Computed values

Within PBE, InAgO (P4/mmm) is found to have a conventional cell volume (Z = 1) of 54.61 Å³. Within SevenNet-0 (machine-learned potential), NiAuAg2In2 (P3m1) is found to have a conventional cell volume (Z = 1) of 108.8 Å³ and a volume per atom of 18.13 Å³. Ni2CuMg3 (P-3m1) was studied in mBEEF, where its conventional cell volume equals 84.55 Å³, its number of atoms in the cell equals 6 and its volume per atom equals 14.09 Å³. Within SCAN, CsScF4 (I-4m2) is found to have a conventional cell volume of 243.0 Å³, a number of atoms in the cell of 12 and a volume per atom of 20.25 Å³. Within PET-OMat-S (machine-learned potential), YWN3 (R3c) is found to have a conventional cell volume (hexagonal axes, 30 atoms) of 373.1 Å³ and a volume per atom of 12.44 Å³. Within PET-OMat-S (machine-learned potential), TaWO4 (I41md) (remark: doubtful: it relaxed to a cell whose proportions differ from the given one's by over 8%) is found to have a conventional cell volume of 302.2 Å³ and a number of formula units Z of 4. RbAu2PSe4 (I222) was studied in PET-MAD-S 1.6 (machine-learned potential), where its conventional cell volume (Z = 2) equals 468.2 Å³. Ba4SI3 (P2/c) was studied in r2SCAN+rVV10, where its conventional cell volume equals 626.7 Å³ and its number of formula units Z equals 2. CoNiBe2 (P4/mmm) was studied in r²SCAN, where its conventional cell volume equals 34.16 Å³ and its number of atoms in the cell equals 4. Within PBEsol, Pd5TlSb (P4/mmm) is found to have a conventional cell volume (7 atoms) of 120.5 Å³. Within r²SCAN, B2 YRh (Pm-3m) is found to have a conventional cell volume (2 atoms) of 39.87 Å³ and a volume per atom of 19.94 Å³. AgAuIn (P4/nmm) was studied in r²SCAN, where its conventional cell volume equals 116.5 Å³ and its number of formula units Z equals 2.